Computed values

BiGaO3 [No. 161] by PET-MAD-S 1.6 (machine-learned potential) -> unit cell volume (hexagonal axes, Z = 6) 362.9 Å³
ordered NbAs0.5P0.5 [No. 25] by PBEsol -> unit cell volume 130.7 Å³, number of atoms in the cell 8
Ba2Bi2O5 [P21/c] by r²SCAN+rVV10 -> unit cell volume 329.4 Å³, number of formula units Z 2
RuB2 [Pmmn] by r2SCAN -> unit cell volume (Z = 2) 53.76 Å³, volume per atom 8.960 Å³
K5CrO4F2 [No. 38] by r²SCAN+U -> unit cell volume (Z = 2) 448.1 Å³
CdFeS2 [No. 166] by r2SCAN -> unit cell volume (hexagonal axes, Z = 3) 216.6 Å³
AlBAs2 [No. 187] by r²SCAN+D3(BJ) (remark: doubtful: it relaxed to a cell whose proportions differ from the given one's by over 8%) -> unit cell volume 92.04 Å³, number of atoms in the cell 4
NaMgSb [No. 129] by revTPSS -> unit cell volume 164.6 Å³, number of formula units Z 2
Ga2AsSb [No. 25] by PBEsol -> unit cell volume 82.83 Å³, number of formula units Z 1
wurtzite GaP [P63mc] by r²SCAN+D3(BJ) -> unit cell volume 81.21 Å³, number of atoms in the cell 4, volume per atom 20.30 Å³
CaNiP2O7 [No. 14] by r²SCAN+U -> unit cell volume (Z = 4) 504.2 Å³
Mo5N6 [P63/mcm] by r²SCAN+rVV10 -> unit cell volume (22 atoms) 227.9 Å³
CdMg7O8 [No. 156] by PBEsol -> unit cell volume 197.9 Å³, number of formula units Z 1
Cd4SSe3 [No. 160] by PBEsol -> unit cell volume (hexagonal axes) 653.8 Å³, number of formula units Z 3
AuGaS2 [No. 166] by PET-OMat-S (machine-learned potential) -> unit cell volume (hexagonal axes) 251.5 Å³, number of atoms in the cell 12
K2TaNbO6 [No. 99] by PBEsol -> unit cell volume (10 atoms) 127.4 Å³
Y5Sb4Se [I4/m] by r2SCAN -> unit cell volume (20 atoms) 575.0 Å³
CaPb(CN2)2 [No. 166] by r²SCAN+rVV10 -> unit cell volume (hexagonal axes, Z = 3) 375.8 Å³, volume per atom 15.66 Å³
MgMnP2O7 [No. 5] by r²SCAN+U -> unit cell volume 242.4 Å³, number of formula units Z 2, volume per atom 11.02 Å³
Cu2ZrSe3 [No. 12] by r²SCAN+rVV10 -> unit cell volume 497.8 Å³, number of formula units Z 4, volume per atom 20.74 Å³
cubic antiperovskite Ca3NBi by AM05 -> unit cell volume 114.5 Å³, number of atoms in the cell 5
ordered Mg0.5Zn0.5O [No. 156] by WC -> unit cell volume (4 atoms) 47.73 Å³, volume per atom 11.93 Å³
SrNi5 [No. 62] by r2SCAN -> unit cell volume 360.5 Å³, number of formula units Z 4, volume per atom 15.02 Å³
Mg3Pd12Sb [No. 123] by r2SCAN -> unit cell volume (16 atoms) 247.2 Å³